First-principles data

* cubic MgSi23 [Pm-3n], temperature: 1200: PET-MAD corrected by r2SCAN, by classical dynamics mean linear thermal expansion from 300 K to 1200 K in dynamics under a potential corrected by DFT 5.6 10⁻⁶/K